Computed values

Crystal, Theory, Remark, Total spin moment [μB per formula unit]
perovskite MnNaF3, GGA-PBE, in its own antiferromagnetic order, 0.00